Simulation summary

W2In2PC in Amm2 was studied in GGA-PBEsol, where its volume of the conventional unit cell equals 199.5 Å³, its number of formula units Z equals 2 and its volume per atom equals 16.62 Å³. Within GGA-PBEsol, Ba1 Ca1 Si4 in C2221 is found to have a volume of the conventional unit cell of 552.1 Å³, a number of formula units Z of 4 and a volume per atom of 23.01 Å³. rock-salt NaCl was studied in PET-MAD (a learned potential that was trained on r2SCAN), at its own relaxed structure and not DFT's, where its volume of the conventional unit cell equals 176.2 Å³ and its number of formula units Z equals 4. Within PET-OMAD-S (machine-learned potential), Ga4 P1 Sb3 in Amm2 is found to have a volume of the conventional unit cell of 419.6 Å³, a number of atoms in the cell of 16 and a volume per atom of 26.22 Å³. zinc-blende GaSb was studied in GGA-PBEsol, where its volume of the conventional unit cell equals 228.2 Å³ and its number of formula units Z equals 4. Within r2SCAN+SOC, TaNbSi in Fmmm is found to have a volume of the conventional unit cell (24 atoms) of 387.5 Å³. Within HSE, Mo1 Na2 O6 Ti1 in P-1 is found to have a volume of the conventional unit cell of 248.0 Å³ and a number of atoms in the cell of 20. Within MACE-MPA-0 (machine-learned potential), Nb3 Ru1 in P4/mmm is found to have a volume of the conventional unit cell of 67.47 Å³ and a number of formula units Z of 1. Within GGA-PBEsol, Cs2SrS2O8 in R-3m is found to have a volume of the conventional unit cell (hexagonal axes) of 638.8 Å³ and a number of formula units Z of 3. Within GFN1-xTB (tight binding), Ga1 In1 P2 in P3m1 is found to have a volume of the conventional unit cell (12 atoms) of 290.0 Å³ and a volume per atom of 24.17 Å³. Within r2SCAN+U, Ga1 O6 Sc3 in Ia-3 is found to have a volume of the conventional unit cell (80 atoms) of 912.8 Å³. Cu1 Sn1 in P6/mmm was studied in DFT-LDA, where its volume of the conventional unit cell equals 109.9 Å³, its number of atoms in the cell equals 6 and its volume per atom equals 18.31 Å³. Ag2 Fe1 O4 in Fd-3m was studied in r2SCAN+rVV10, where its volume of the conventional unit cell equals 691.6 Å³ and its number of formula units Z equals 8. Nb3 W5 in P4/mmm was studied in SCAN+rVV10, where its volume of the conventional unit cell equals 130.4 Å³ and its number of formula units Z equals 1. Ac1 Br6 Mn1 Tl1 in P-31c was studied in r2SCAN+U+rVV10, where its volume of the conventional unit cell (Z = 2) equals 652.3 Å³ and its volume per atom equals 36.24 Å³. D019 WCo3 in P63/mmc was studied in GGA-PBEsol, where its volume of the conventional unit cell equals 89.19 Å³ and its number of formula units Z equals 2.